Calculated properties

Crystal	Space group	Functional	Result
tetragonal Hf₃TiRh₂	P4/mmm	DFT (r2SCAN)	zz component of the Ti electric-field-gradient tensor in its principal axis system 4.92 ×10²¹ V/m²; asymmetry parameter of the electric field gradient at Ti 0.00; size of the Ti NMR quadrupolar coupling C_Q 29.4 MHz; highest-frequency Ti NQR line 6.30 MHz; zz component of the Rh electric-field-gradient tensor in its principal axis system -5.88 ×10²¹ V/m²; asymmetry parameter of the electric field gradient at Rh 0.00
Ba2Cu4SnGe3	P-4m2	DFT (r2SCAN)	zz component of the Ba electric-field-gradient tensor in its principal axis system 3.16 ×10²¹ V/m²; asymmetry parameter of the electric field gradient at Ba 0.38; size of the Ba NMR quadrupolar coupling C_Q 18.1 MHz; highest-frequency Ba NQR line 9.24 MHz; zz component of the Sn electric-field-gradient tensor in its principal axis system -20.2 ×10²¹ V/m²; asymmetry parameter of the electric field gradient at Sn 0.00
monoclinic TlGdW₂O₈	C2/c	DFT (r2SCAN)	zz component of the Tl electric-field-gradient tensor in its principal axis system -2.17 ×10²¹ V/m²; asymmetry parameter of the electric field gradient at Tl 0.53; zz component of the Gd electric-field-gradient tensor in its principal axis system 11.8 ×10²¹ V/m²; asymmetry parameter of the electric field gradient at Gd 0.40; size of the Gd NMR quadrupolar coupling C_Q 362 MHz; highest-frequency Gd NQR line 186 MHz
monoclinic TlLu(CO₃)₂	C2/c	DFT (r2SCAN)	zz component of the Tl electric-field-gradient tensor in its principal axis system 6.43 ×10²¹ V/m²; asymmetry parameter of the electric field gradient at Tl 0.02; zz component of the Lu electric-field-gradient tensor in its principal axis system -3.79 ×10²¹ V/m²; asymmetry parameter of the electric field gradient at Lu 0.54; size of the Lu NMR quadrupolar coupling C_Q 320 MHz; highest-frequency Lu NQR line 66.4 MHz
trigonal CsRbHfF₆	P3̄1c	DFT (r2SCAN)	zz component of the F electric-field-gradient tensor in its principal axis system 2.65 ×10²¹ V/m²; asymmetry parameter of the electric field gradient at F 0.09
La2NiIr	P21/m	DFT (r2SCAN)	zz component of the Ni electric-field-gradient tensor in its principal axis system 4.00 ×10²¹ V/m²; asymmetry parameter of the electric field gradient at Ni 0.06; size of the Ni NMR quadrupolar coupling C_Q 15.7 MHz; highest-frequency Ni NQR line 7.83 MHz
monoclinic Ba₂Ti₃Nb₄O₁₈	P2₁/c	DFT (r2SCAN)	zz component of the Ba electric-field-gradient tensor in its principal axis system 2.95 ×10²¹ V/m²; asymmetry parameter of the electric field gradient at Ba 0.76; size of the Ba NMR quadrupolar coupling C_Q 16.8 MHz; highest-frequency Ba NQR line 9.18 MHz
tetragonal CaPt₂Ge₂	P4/nmm	DFT (r2SCAN)	zz component of the Ca electric-field-gradient tensor in its principal axis system 0.75 ×10²¹ V/m²; asymmetry parameter of the electric field gradient at Ca 0.00; size of the Ca NMR quadrupolar coupling C_Q 0.741 MHz; highest-frequency Ca NQR line 0.159 MHz
orthorhombic Ho₄GaSbS₉	Aea2	DFT (r2SCAN)	zz component of the Ga electric-field-gradient tensor in its principal axis system -1.93 ×10²¹ V/m²; asymmetry parameter of the electric field gradient at Ga 0.49; size of the Ga NMR quadrupolar coupling C_Q 7.96 MHz; highest-frequency Ga NQR line 4.14 MHz; zz component of the Sb electric-field-gradient tensor in its principal axis system -25.4 ×10²¹ V/m²; asymmetry parameter of the electric field gradient at Sb 0.65
cubic NiAl	P2₁3	DFT (r2SCAN)	zz component of the Ni electric-field-gradient tensor in its principal axis system 0.52 ×10²¹ V/m²; asymmetry parameter of the electric field gradient at Ni 0.00; size of the Ni NMR quadrupolar coupling C_Q 2.05 MHz; highest-frequency Ni NQR line 1.02 MHz; zz component of the Al electric-field-gradient tensor in its principal axis system -1.93 ×10²¹ V/m²; asymmetry parameter of the electric field gradient at Al 0.00
monoclinic RbPuSn₂F₈	P2/m	r²SCAN+rVV10	zz component of the Rb electric-field-gradient tensor in its principal axis system -4.05 ×10²¹ V/m²; asymmetry parameter of the electric field gradient at Rb 0.07; size of the Rb NMR quadrupolar coupling C_Q 13.1 MHz; highest-frequency Rb NQR line 6.53 MHz; zz component of the Sn electric-field-gradient tensor in its principal axis system -20.7 ×10²¹ V/m²; asymmetry parameter of the electric field gradient at Sn 0.01
monoclinic La₅Sn	C2/m	DFT (r2SCAN)	zz component of the Sn electric-field-gradient tensor in its principal axis system 3.48 ×10²¹ V/m²; asymmetry parameter of the electric field gradient at Sn 0.63
monoclinic La₆SnAs₂Se₃	C2/m	r²SCAN+rVV10	zz component of the Sn electric-field-gradient tensor in its principal axis system -0.97 ×10²¹ V/m²; asymmetry parameter of the electric field gradient at Sn 0.39; zz component of the As electric-field-gradient tensor in its principal axis system 1.39 ×10²¹ V/m²; asymmetry parameter of the electric field gradient at As 0.40; size of the As NMR quadrupolar coupling C_Q 10.5 MHz; highest-frequency As NQR line 5.38 MHz
Sr3InBi3	Pnma	r²SCAN+rVV10	zz component of the In electric-field-gradient tensor in its principal axis system 1.74 ×10²¹ V/m²; asymmetry parameter of the electric field gradient at In 0.44; size of the In NMR quadrupolar coupling C_Q 32.5 MHz; highest-frequency In NQR line 5.34 MHz
hexagonal LaPd₆Si₄	P6̄m2	DFT (r2SCAN)	zz component of the La electric-field-gradient tensor in its principal axis system -5.84 ×10²¹ V/m²; asymmetry parameter of the electric field gradient at La 0.00; size of the La NMR quadrupolar coupling C_Q 29.1 MHz; highest-frequency La NQR line 6.23 MHz
tetragonal MnFe₂Co	I4/mmm	DFT (r2SCAN)	zz component of the Mn electric-field-gradient tensor in its principal axis system -0.41 ×10²¹ V/m²; asymmetry parameter of the electric field gradient at Mn 0.00; size of the Mn NMR quadrupolar coupling C_Q 3.24 MHz; highest-frequency Mn NQR line 0.971 MHz; zz component of the Fe electric-field-gradient tensor in its principal axis system 3.29 ×10²¹ V/m²; asymmetry parameter of the electric field gradient at Fe 0.00
tetragonal MnRhSn₄	I422	DFT (r2SCAN)	zz component of the Sn electric-field-gradient tensor in its principal axis system -9.79 ×10²¹ V/m²; asymmetry parameter of the electric field gradient at Sn 0.26
VRh4Zn2Sn	P4/mmm	DFT (r2SCAN)	zz component of the Sn electric-field-gradient tensor in its principal axis system -0.03 ×10²¹ V/m²
cubic K₂URuO₆	Fm3̄m	DFT (r2SCAN)	zz component of the K electric-field-gradient tensor in its principal axis system -0.13 ×10²¹ V/m²; asymmetry parameter of the electric field gradient at K 0.00; size of the K NMR quadrupolar coupling C_Q 0.183 MHz; highest-frequency K NQR line 0.092 MHz; zz component of the Ru electric-field-gradient tensor in its principal axis system 8.17 ×10²¹ V/m²; asymmetry parameter of the electric field gradient at Ru 0.00
La6Ir3Sn	P21/m	DFT (r2SCAN)	zz component of the Sn electric-field-gradient tensor in its principal axis system 4.09 ×10²¹ V/m²; asymmetry parameter of the electric field gradient at Sn 0.33
monoclinic BaSb₂Se₄	Cc	r²SCAN+rVV10	zz component of the Ba electric-field-gradient tensor in its principal axis system -4.01 ×10²¹ V/m²; asymmetry parameter of the electric field gradient at Ba 0.39; size of the Ba NMR quadrupolar coupling C_Q 22.9 MHz; highest-frequency Ba NQR line 11.7 MHz
BaMnBr4	I41/amd	r²SCAN+U+rVV10	zz component of the Ba electric-field-gradient tensor in its principal axis system 0.116 ×10²¹ V/m²; asymmetry parameter of the electric field gradient at Ba 0.00; size of the Ba NMR quadrupolar coupling C_Q 0.661 MHz; highest-frequency Ba NQR line 0.330 MHz; zz component of the Mn electric-field-gradient tensor in its principal axis system -2.08 ×10²¹ V/m²; asymmetry parameter of the electric field gradient at Mn 0.00
orthorhombic BaMnO₂Se	Cmcm	DFT (r2SCAN)	zz component of the Se electric-field-gradient tensor in its principal axis system 42.9 ×10²¹ V/m²; asymmetry parameter of the electric field gradient at Se 0.02
CaIrPt	Imma	DFT (r2SCAN)	zz component of the Ca electric-field-gradient tensor in its principal axis system -0.53 ×10²¹ V/m²; asymmetry parameter of the electric field gradient at Ca 0.16; size of the Ca NMR quadrupolar coupling C_Q 0.522 MHz; highest-frequency Ca NQR line 0.112 MHz